Calculated properties

Formula	Method	Remark	Result
Hf2Si(101)/tetragonal HfO2(001) interface	r2SCAN+rVV10	this method failed a lab check: work of separation	ideal work of separation (W_sep) 2.19 J/m2
BaTe(100)/PbTe(100) interface	r2SCAN+rVV10	-	ideal work of separation (W_sep) 0.437 J/m2; shortest nearest-neighbor distance across the interface 3.45 Å; interface dipole (ID) -0.590 eV
TaSe3(001)/Ag(110) interface	r2SCAN+rVV10	-	ideal work of separation (W_sep) 1.08 J/m2; shortest nearest-neighbor distance across the interface 2.57 Å; contact potential Vc 1.47 eV
PtS2(0001)/cubic HfO2(111) interface	r2SCAN+rVV10	-	ideal work of separation (W_sep) 0.657 J/m2; shortest nearest-neighbor distance across the interface 2.95 Å; interface dipole (ID) -0.600 eV
Cr(110)/MgGa2O4(001) (spinel type)	r2SCAN+rVV10	this method failed a lab check: a work of adhesion's change between two substrates	separation work 1.58 J/m2; Wad (capped at 2γ_metal) 1.58 J/m2; Young contact angle θY 120 degrees
Cr(110)/MoC(10−10) (tungsten carbide type)	r2SCAN+rVV10	-	separation work 5.40 J/m2; Wad (capped at 2γ_metal) 5.40 J/m2; Young contact angle θY 43.6 degrees; equilibrium interfacial distance d0 1.56 Å
Na2O(110)/GaP(110) interface	r2SCAN+rVV10	-	ideal work of separation (W_sep) 1.60 J/m2; shortest nearest-neighbor distance across the interface 1.96 Å; interface dipole (ID) -3.54 eV
Mo2B(001)/Co2FeAl(100) interface	r2SCAN+rVV10	-	ideal work of separation (W_sep) 5.95 J/m2; shortest nearest-neighbor distance across the interface 2.40 Å; contact potential Vc 0.622 eV
SnSe2(0001)/CsHgF3(100) interface	r2SCAN+rVV10	-	ideal work of separation (W_sep) 0.45 J/m2; shortest nearest-neighbor distance across the interface 2.72 Å; interface dipole (ID) -0.70 eV
Pm-3m NbIr3(111) on P42/mnm MgF2(101)	r2SCAN+rVV10	this method failed a lab check: work of separation	ideal work of separation (W_sep) 1.09 J/m2
HoRh(111)/Ti2AlC(0001) interface	r2SCAN+rVV10	-	ideal work of separation (W_sep) 3.86 J/m2; shortest nearest-neighbor distance across the interface 2.45 Å; contact potential Vc -1.07 eV
Bi12GeO20(100)/Rb2PbCl6(100) interface	r2SCAN+rVV10	-	ideal work of separation (W_sep) 0.34 J/m2; shortest nearest-neighbor distance across the interface 2.80 Å
TaFeTe4 bilayer	r2SCAN+rVV10	this method failed a lab check: work of separation	work of adhesion (Wad) 0.362 J/m2
I4/mmm Bi2O2Se(101) on P42/mnm TiO2(110)	r2SCAN+rVV10	-	ideal work of separation (W_sep) 0.38 J/m2; shortest nearest-neighbor distance across the interface 2.68 Å; interface dipole (ID) -0.66 eV
Pd(001) on GeO2(110) (rutile structure)	r2SCAN+rVV10	this method failed a lab check: a work of adhesion's change between two substrates	separation work 1.42 J/m2; Wad (capped at 2γ_metal) 1.42 J/m2; Young contact angle θY 109 degrees
ScAs(100)/hexagonal C(0001) interface	r2SCAN+rVV10	-	ideal work of separation (W_sep) 0.331 J/m2; shortest nearest-neighbor distance across the interface 3.67 Å; contact potential Vc -0.0157 eV